crystal, theory, Fröhlich coupling constant for electrons, large electron polaron binding energy [meV], phonon-renormalised electron mass (Fröhlich polaron) [m0], hole Fröhlich coupling constant α, binding energy of the large hole polaron [meV]
Zn2SiO4-III, r²SCAN, 1.65, 110.9, 0.514, 3.80, 263.9